Simulation summary

When Al₂PtNi in P4/mmm, no. 123 is calculated with SevenNet-l3i5 (machine-learned potential) (remark: doubtful: it relaxed to a cell whose proportions differ from the given one's by over 8%), the unit-cell volume is 53.93 Å³, the number of atoms in the cell is 4 and the volume per atom is 13.48 Å³. When C11H24Cl6In2Te2 in P-1 is calculated with HSE06+D3, the unit-cell volume (Z = 2) is 1235 Å³.